Computed values

| formula | space group | functional | result |
|---|---|---|---|
| rock salt CaTe | Fm-3m, no. 225 | PET-OMat-S (machine-learned potential) | unit cell volume (8 atoms) 262.1 Å³; volume per atom 32.77 Å³ |
| La2NiAlO6 | P4/mmm, no. 123 | PBEsol | unit cell volume 107.8 Å³; number of formula units Z 1 |
| AsNbO4 | Cmmm, no. 65 | PBEsol | unit cell volume 142.4 Å³; number of formula units Z 2 |
| AgAlTe2 | I-42d, no. 122 | r2SCAN | unit cell volume (Z = 4) 491.4 Å³ |
| weberite-type La3TaO7 | Cmcm, no. 63 | r2SCAN | unit cell volume 669.7 Å³; number of formula units Z 4; volume per atom 15.22 Å³ |
| Zn2CdHg4STe6 | Cm, no. 8 | HSE06 | unit cell volume (Z = 2) 892.5 Å³ |
| Li4Mg3Hg | Im-3m | PBE | unit cell volume (16 atoms) 308.4 Å³; volume per atom 19.27 Å³ |
| RbKLaSbO5 | P4/nmm | r2SCAN | unit cell volume 317.9 Å³; number of atoms in the cell 18; volume per atom 17.66 Å³ |
| TiAu4 | I4/m | PBEsol | unit cell volume (Z = 2) 165.2 Å³ |
| SrAuOBr | R3m, no. 160 | PBE | unit cell volume (hexagonal axes) 321.6 Å³; number of atoms in the cell 12 |
| YbNiSi2 | Cmcm, no. 63 | r2SCAN | unit cell volume (Z = 4) 256.8 Å³ |
| Cu3AgP8 | P21/c, no. 14 | PBEsol | unit cell volume 778.1 Å³; number of atoms in the cell 48; volume per atom 16.21 Å³ |